We ran DFT (r2SCAN) on Mg2AlIn3Se8 (space group R-3m) and found that its average volume per atom is 25 Å3/atom. When Li₂BeSiS₄ (space group No. 82) (at 600 K) is calculated with DFT (r2SCAN), the median heat-carrier MFP is 33 nm, the median phonon group velocity (heat-carrying modes) is 3.5 km s⁻¹ and the median heat-carrier lifetime is 8.5 ps. When SrPdZn₂Sn (space group No. 44) is calculated with DFT (r2SCAN), the imaginary dielectric function ε2 (interband only) at 3 eV is 7.0 and the imaginary dielectric function ε2 (interband only) at 5 eV is 5.6. We ran hybrid DFT (HSE06) on WPt (space group No. 51) and found that its min. optical phonon freq. at Γ (imag. as negative) is 91.87 cm^-1. When YRuAl (space group No. 62) is calculated with DFT (r2SCAN), the C11 is 167 GPa, the C12 is 93.0 GPa, the C13 is 79.4 GPa, the C22 is 149 GPa, the C23 is 106 GPa and the C33 is 168 GPa. When a (110)-oriented surface of TiW₂Mn (space group No. 216) (6.5 Å film) is calculated with BLYP, the density of states within about 0.2 eV of the Fermi energy is 1.165 states/eV per atom, the degree of spin polarisation around EF is -3.58 % and the largest local magnetic moment (spin contribution) is 2.137 μ_B. When AgCu₄(AsO₄)₃ (space group No. 15) is calculated with DFT (r2SCAN), the rms displacement of Ag along the a axis at 298 K is 0.151 angstrom, the r.m.s. amplitude of vibration of silver parallel to the b axis at 298 K is 0.120 angstrom, the √⟨u_c²⟩ of Ag at 298 K is 0.150 angstrom, the rms displacement of Cu along the a axis at 298 K is 0.083 angstrom, the r.m.s. amplitude of vibration of copper parallel to the b axis at 298 K is 0.073 angstrom and the √⟨u_c²⟩ of Cu at 298 K is 0.126 angstrom. We ran r2SCAN shifted to the HSE06 gap on TlCuIF₂ (space group No. 11) and found that its 589 nm index of refraction with vibration direction nearly normal to (001) is 2.40, its n (E ∥ b, λ = 589 nm) is 3.41 and its refractive index at 589 nm in a direction 9° from the a axis is 3.53. When Zr₂MnFe (space group No. 123) is calculated with DFT (r2SCAN), the average volume per atom is 18 Å3/atom. We ran HISS on IrInF₆ (space group No. 166) and found that its calculated Eg (direct) is 5.156 eV. When Zr₂Pd (space group No. 140) is calculated with DFT (r2SCAN), the E_f is -0.5 eV per atom. We ran DFT (r2SCAN) on TaV₂N (space group No. 12) and found that its DOS at EF is 0.51 per eV per atom.